Computed values

With MACE-MPA-0 (machine-learned potential), we obtain for Pt2RuAl4 in R3m, #160 an E_f of -0.40 eV per atom. Calculations on O-site N in YScO3 in P63cm, #185 (4b site (1/3, 2/3, 0.25), under the growth conditions most favorable for the defect) with r2SCAN with HSE06 band edges yield an E_form at the VBM (q = +3) of -1.13 eV, an E_form at the VBM (q = +2) of -0.51 eV, an E_form at the VBM (q = 0) of 1.80 eV and an E_form at the VBM (q = -1) of 3.85 eV. Calculations on Y2InS in R-3m, #166 with r2SCAN yield a density of electronic states g(E) within roughly 0.2 eV on either side of the Fermi level of 0.453 states/eV per atom, a direction-averaged Drude plasma frequency of 3.733 eV, a bare in-plane plasma frequency ωp,ab of 3.956 eV, a Drude plasma energy ħω_p along the c axis of 3.241 eV, a mean ρ0 × λ over crystal directions of 19.97 10⁻¹⁶ Ω m² and a basal-plane ρλ of 18.45 10⁻¹⁶ Ω m². Calculations on C11H16ClNO3 in P-1, #2 with r2SCAN+rVV10 shifted to the HSE06 gap yield a refractive index n (λ → ∞) of 1.79, a high-frequency dielectric constant ε∞ of 3.20, an optical constant n at 589 nm of 1.87, a birefringence in the long-wavelength limit of 0.391, a double refraction for 589 nm light of 0.473 and a reciprocal dispersive power of 11. With BLYP, we obtain for Sn3Ge4S3Se4 in R3m, #160 (remark: doubtful: it relaxed to a cell whose proportions differ from the given one's by over 8%) a theoretical band gap of 0.50 eV. Calculations on GeS2F12 in Pnnm, #58 with r2SCAN+rVV10 yield a cell volume per atom of 13.9 Å³ per atom. With PBEsol+D3(BJ), we obtain for Sn substituting for In in Ba3InSe4Cl in I4/mcm (1 in 4) (remark: doubtful: the moment doesn't fit the electron count, so bands are partly filled on this k-mesh) a cell spin magnetic moment of 0.743 μB and a largest single-site spin moment (m_max) of 0.150 μB. Calculations on TlCoScF6 in C2/m, #12 with r2SCAN+U yield a density of states effective mass for electrons of 2.6 mₑ, a CB effective density of states at room temperature of 1.1e+20 per cm³, a CB1–CB2 separation within the CBM spin channel of 0.74 eV, a valence-band hole effective mass of 13 mₑ, a hole density-of-states effective mass of 15 mₑ and an effective density of states for holes at room temperature of 1.5e+21 per cm³. With r2SCAN with HSE06 band edges, we obtain for O-site F in scheelite-type DyNbO4 a no-phonon line energy for hole trapping by the defect in charge state 0 of 4.12 eV, a relaxation energy for hole capture in charge state 0 of 0.98 eV, an avg. phonon energy (h⁺ capture at q = 0) of 73 meV, a classical activation energy for non-radiative capture of a hole by the defect with charge 0 of 2.53 eV, an emission peak energy for radiative hole capture in charge state 0 of 3.14 eV and a FWHM at room temperature of the luminescence from hole capture by a centre of charge 0 of 0.67 eV. With r2SCAN shifted to the HSE06 gap, we obtain for Na3AuO in Pm-3m, #221 a direct absorption coefficient at 589 nm of 6.1 per μm and a maximum theoretical PV efficiency for a 0.5-micrometer-thick absorber (direct absorption only) of 26.4 %. With r2SCAN with HSE06 band edges, we obtain for Ba-site K in BaSi2O2N2 in Pbcn, #60 (remark: further charges may be stable) a ZPL energy for electron capture by the 0 charge state of 3.65 eV, a lattice reorganization energy λ (e⁻ capture, initial q = 0) of 1.01 eV, a ⟨ħω⟩ (e⁻ capture, initial q = 0) of 84 meV, a lower-bound Huang-Rhys factor for capture of an electron by the defect with charge 0 of 12.1, a configuration-coordinate crossing-point barrier for electron capture by the 0 charge state of 1.72 eV and a PL peak position for radiative electron capture by the 0 charge state of 2.64 eV. With r2SCAN+rVV10, we obtain for C16H12N2O5 in P-1, #2 a dNN(H–O) of 0.98 Å, a dNN(H–N) of 1.03 Å, a dNN(C–H) of 1.08 Å, a dNN(C–O) of 1.22 Å, a dNN(O–N) of 1.22 Å and a dNN(C–C) of 1.38 Å. Calculations on LuGaO3 in P63cm, #185 with HSE06 yield a magnetization M of 0.00 μB/atom. Calculations on a (112) slab of Na2InAlGe4 in Cc, #9 with r2SCAN+rVV10 (remark: may be polar) yield a surface energy σ of 0.78 J/m2. Calculations on a (101) slab of MgAlGe in Pnma, #62 with r2SCAN yield a work function Φ of 3.76 eV. With r2SCANh, we obtain for MgFe3Cr8O16 in P-4m2, #115 an E_f of -2.38 eV per atom. With r2SCAN+U, we obtain for Sr6InCr(BO3)6 in R-3, #148 a constant-volume specific heat capacity at 298 K of 0.514 J g⁻¹ K⁻¹. With r2SCAN, we obtain for DyAl in Pbcm, #57 a real part of the dielectric function at 633 nm of -3.0 and an optical dielectric constant (imaginary part, 633 nm) of 20. With r2SCAN+rVV10, we obtain for Zr8Si3Ge in P422, #89 a cell volume per atom of 19.4 Å³ per atom. With r2SCAN, we obtain for LiBa2NpO6 in C2/m, #12 an O 2p electron count per atom (filled states) of 4.8 and a centroid of the occupied O 2p PDOS (E_VBM = 0) of -1.97 eV. Calculations on As interstitial migration in AlN (q = -1) with HSE06 (remark: this method missed its lab check) yield a three-dimensional diffusion barrier of 1.66 eV. With r2SCAN, we obtain for Mg3Nb2O8 in C2/m, #12 an elastic tensor component C44 of 55.0 GPa, an elastic tensor component C55 of 67.6 GPa, an elastic tensor component C66 of 61.2 GPa, an elastic tensor component C15 of 16.6 GPa, an elastic tensor component C25 of -16.0 GPa and an elastic tensor component C35 of -6.5 GPa. With r2SCAN, we obtain for Y2CrO6 in C2/c an incompressibility of 126 GPa. Calculations on Ba4Au3Br in Cmmm, #65 with r2SCAN yield a CIELAB lightness L* of 76, a colour parameter a* of 9, a b* value of 74 and a CIE 1976 a,b chroma of 75.